[r2SCAN meta-GGA] Zr2SiO6 (C2): cell volume V = 1621 Å³, number of formula units Z = 16, volume per atom = 11.26 Å³
[r2SCAN meta-GGA] Hf2GeSb3 (P-4m2): cell volume V = 133.7 Å³, number of atoms in the cell = 6